Computed values

## YRhPdZn (F-43m, no. 216)
PBEsol+DMFT results
linear specific heat coefficient γ: 6.300 mJ/(mol K²)

## Ca6Ag3Zn (P21/m, no. 11)
r²SCAN results
hull distance: 72 meV/atom
cohesive energy per atom: 2.44 eV/atom
density of states at the Fermi level: 0.67 per eV per atom
band value of the electronic specific heat coefficient: 15.7 mJ/(mol K²)
calculated density: 3.43 g/cm3